CaTi2O5 (space group Pmmn, orthorhombic) was studied in HSE06, where its cell volume V (Z = 2) equals 208.2 Å³ and its volume per atom equals 13.01 Å³. Within HSE06, GaAlN2 (space group P-4m2) is found to have a cell volume of 87.04 Å³ and a number of formula units Z of 2. Mg2SSe (space group P-4m2) was studied in PET-MAD-S 1.6 (machine-learned potential), where its volume of the unit cell (4 atoms) equals 97.94 Å³. Ba4Hf3O10 (space group I4/mmm, tetragonal) was studied in PET-OMat-S (machine-learned potential), where its unit-cell volume (34 atoms) equals 536.2 Å³ and its volume per atom equals 15.77 Å³. Within MACE-MPA-0 (machine-learned potential), Hf3Zr2N4 (space group C2/m) is found to have a volume of the unit cell (Z = 2) of 237.4 Å³. Ti4VC2N3 (space group R3m, rhombohedral) was studied in r2SCAN, where its unit cell volume (hexagonal axes, Z = 3) equals 287.8 Å³. Y2Cu3Al (space group P63/mmc, hexagonal) was studied in r2SCAN, where its unit cell volume (12 atoms) equals 210.2 Å³ and its volume per atom equals 17.52 Å³. GaP (gallium(III) phosphide) was studied in AM05, where its cell volume (8 atoms) equals 163.8 Å³ and its volume per atom equals 20.47 Å³. Ba2Pt3HgSn4 (space group P-4m2) was studied in AM05, where its volume of the conventional unit cell (10 atoms) equals 245.3 Å³ and its volume per atom equals 24.53 Å³. Within r2SCAN+rVV10, ThPtGe2Si (space group I4mm, tetragonal) is found to have a unit cell volume (10 atoms) of 188.9 Å³. Within r2SCAN+U, Sr2FeHfO6 (space group I-4c2) is found to have a volume of the conventional unit cell of 504.0 Å³, a number of formula units Z of 4 and a volume per atom of 12.60 Å³. Within PBE, KBa2O (space group Cmme, orthorhombic) is found to have a unit cell volume of 878.2 Å³ and a number of formula units Z of 4. NdRhIr2B2 (space group Cmmm, orthorhombic) was studied in r2SCAN, where its cell volume V equals 163.4 Å³ and its number of atoms in the cell equals 12. Within PBEsol, Y3CdAl3Ge2 (space group P-62m, hexagonal) is found to have a unit cell volume (9 atoms) of 183.4 Å³ and a volume per atom of 20.38 Å³. PbRu2SnO6 (space group P4/mmm, tetragonal) was studied in r2SCAN (remark: doubtful), where its unit cell volume (Z = 1) equals 123.4 Å³. Al2SeS (space group P-6m2, hexagonal) was studied in CHGNet 0.3.0+D3(BJ) (machine-learned potential), where its cell volume equals 173.3 Å³ and its number of formula units Z equals 2. Within PET-OMat-S (machine-learned potential), Co2InSb (space group P21) is found to have a cell volume (8 atoms) of 132.1 Å³. Within LDA, AgMgInTe3 (space group Cm, monoclinic) is found to have a unit cell volume of 387.3 Å³ and a number of formula units Z of 2. Li2AlGaTe4 (space group I-4, tetragonal) was studied in LDA, where its unit cell volume (16 atoms) equals 453.8 Å³. Within r2SCAN+U+rVV10, K2MoCl6 (potassium hexachloromolybdate(IV)) (space group C2/m, monoclinic) is found to have a cell volume V of 468.0 Å³ and a number of atoms in the cell of 18. chalcopyrite magnesium silicon phosphide was studied in OFR2, where its conventional cell volume equals 330.4 Å³, its number of atoms in the cell equals 16 and its volume per atom equals 20.65 Å³. Within r2SCAN, In3BN4 (space group Imm2, orthorhombic) is found to have a volume of the conventional unit cell of 214.8 Å³, a number of formula units Z of 2 and a volume per atom of 13.43 Å³. HfO2 (space group P63/mmc) was studied in r2SCAN, where its unit cell volume (Z = 2) equals 62.16 Å³. Ag3F2 (space group R32, rhombohedral) was studied in r2SCAN, where its unit cell volume (hexagonal axes, 15 atoms) equals 260.6 Å³ and its volume per atom equals 17.37 Å³. Within r2SCAN+U+rVV10, KCaMnCl6 (space group C2/c) is found to have a unit-cell volume of 1013 Å³ and a number of formula units Z of 4. Ta3SnS6 (space group P63/mcm, hexagonal) was studied in PBEsol, where its unit cell volume equals 412.0 Å³, its number of formula units Z equals 2 and its volume per atom equals 20.60 Å³. VCr3Ni3 (space group P21/m, monoclinic) was studied in r2SCAN, where its conventional cell volume equals 332.9 Å³, its number of atoms in the cell equals 28 and its volume per atom equals 11.89 Å³. Zr3CN (space group R-3, rhombohedral) was studied in PBEsol, where its cell volume (hexagonal axes, Z = 6) equals 437.8 Å³ and its volume per atom equals 14.59 Å³. Within LDA, monoclinic InSe (space group C2/m) is found to have a unit cell volume (8 atoms) of 199.4 Å³. Within r2SCAN+rVV10, CsCuTeS3 (space group P213, cubic) is found to have a unit cell volume (Z = 4) of 759.8 Å³ and a volume per atom of 31.66 Å³. GeO2 (germania) (space group I41/amd, tetragonal) was studied in r2SCAN, where its cell volume V equals 124.1 Å³ and its number of atoms in the cell equals 12. Within r2SCAN, La2Au4Zn2GaSn (space group C222) is found to have a unit cell volume (Z = 2) of 436.1 Å³.